Computed values

With r2SCAN, we obtain for CaZn3 in R-3m a volume of the unit cell (hexagonal axes) of 658.4 Å³ and a number of atoms in the cell of 36.
Calculations on 2H-gallium phosphide with GFN1-xTB (tight binding) yield a volume of the unit cell of 90.19 Å³, a number of formula units Z of 2 and a volume per atom of 22.55 Å³.